Simulation summary

Ag₃Al₅ (P6̄m2) / LDA / unit-cell volume (Z = 1) 127.6 Å³ / volume per atom 15.95 Å³
ordered Ge₀.₆₂₅Sn₀.₃₇₅ (P3m1) / PET-OMat-S (machine-learned potential) / unit-cell volume 228.3 Å³ / number of atoms in the cell 8 / volume per atom 28.54 Å³
RaAsH (R3m) / PET-MAD-S 1.6 (machine-learned potential) (remark: doubtful: it relaxed to a cell whose proportions differ from the given one's by over 8%) / unit-cell volume (hexagonal axes, Z = 3) 244.7 Å³
ReMoO6 (P4mm) / PBE / unit-cell volume (Z = 1) 109.6 Å³
HgNO2 (P21/c) / HSE06+D3(BJ) (remark: doubtful: it relaxed to a cell whose proportions differ from the given one's by over 8%) / unit-cell volume 278.1 Å³ / number of atoms in the cell 16
NiAl₂ (Cmcm) / PBEsol / unit-cell volume 157.5 Å³ / number of formula units Z 4 / volume per atom 13.12 Å³
CaFeH3 (Pm-3m) / r²SCAN / unit-cell volume 42.70 Å³ / number of formula units Z 1
Na₂HgSnTe₄ (I4̄) / r²SCAN+rVV10 / unit-cell volume (16 atoms) 596.3 Å³ / volume per atom 37.27 Å³
Na₃SI (R3m) / PET-OMat-S (machine-learned potential) / unit-cell volume (hexagonal axes, 15 atoms) 453.1 Å³
TiZrCoSi₂ (F222) / r²SCAN / unit-cell volume 307.4 Å³ / number of atoms in the cell 20
Sc₆IrO₁₂ (R3̄) / r²SCAN / unit-cell volume (hexagonal axes) 644.3 Å³ / number of formula units Z 3
Nb (Fm3̄m) / PET-OMat-S (machine-learned potential) / unit-cell volume (4 atoms) 75.78 Å³ / volume per atom 18.95 Å³
CdZnSn2O6 (R3) / PBEsol / unit-cell volume (hexagonal axes) 364.5 Å³ / number of atoms in the cell 30
HfAl (P6̄m2) / MACE-MPA-0 (machine-learned potential) / unit-cell volume 38.86 Å³ / number of formula units Z 1 / volume per atom 19.43 Å³
RbMgBiCl₆ (P312) / PBEsol+D3(BJ) (remark: doubtful: it relaxed to a cell whose proportions differ from the given one's by over 8%) / unit-cell volume (Z = 1) 269.2 Å³ / volume per atom 29.91 Å³
RuNi₄ (Immm) / PBEsol / unit-cell volume 109.8 Å³ / number of atoms in the cell 10
YAuZn₂Ge (I4mm) / WC / unit-cell volume 183.8 Å³ / number of formula units Z 2 / volume per atom 18.38 Å³
Mg₃SSe₂ (Immm) / PBEsol / unit-cell volume 231.3 Å³ / number of formula units Z 2
Hg2ZnTe3 (Imm2) / Stillinger-Weber (force field) / unit-cell volume 381.8 Å³ / number of formula units Z 2
LaPt₂Ge₂ (I4/mmm) / r²SCAN+rVV10+SOC / unit-cell volume (10 atoms) 193.8 Å³
Fe₄CuAl₈ (I4/mmm) / r²SCAN / unit-cell volume 325.8 Å³ / number of formula units Z 2 / volume per atom 12.53 Å³
ZrIn2 (I41/amd) / PBEsol / unit-cell volume 516.8 Å³ / number of atoms in the cell 24
CSi₃ (P3m1) / PBEsol / unit-cell volume (4 atoms) 57.74 Å³
GaAl3N4 (R3m) / r²SCAN / unit-cell volume (hexagonal axes, 24 atoms) 256.1 Å³ / volume per atom 10.67 Å³
TiMnPt2 (P4/mmm) / PET-OMat-S (machine-learned potential) / unit-cell volume (4 atoms) 57.02 Å³
Rb2WBr6 (Fm-3m) / r²SCAN / unit-cell volume (36 atoms) 1161 Å³
InGaN₂ (Pna2₁) / GFN1-xTB (tight binding) / unit-cell volume 237.9 Å³ / number of formula units Z 4
NaAlSe₂ (R3̄m) / r²SCAN+D3(BJ) / unit-cell volume (hexagonal axes, 12 atoms) 244.9 Å³
BaCaSn (P4/nmm) / HSE12 / unit-cell volume 234.6 Å³ / number of atoms in the cell 6 / volume per atom 39.10 Å³
Pb₄SSe₂Te (P2/m) / PBEsol / unit-cell volume 232.1 Å³ / number of formula units Z 1
HfTi₅N₅ (Cm) / r²SCAN / unit-cell volume (22 atoms) 236.3 Å³ / volume per atom 10.74 Å³
LaAlTa₂O₈ (P2) / PBEsol / unit-cell volume (Z = 1) 144.4 Å³ / volume per atom 12.03 Å³